Simulation summary

Crystal  Symmetry  Functional  Volume of the unit cell [Å³]  Number of formula units Z
TaNb  P2_1/m  DFT-PBEsol  70.26  2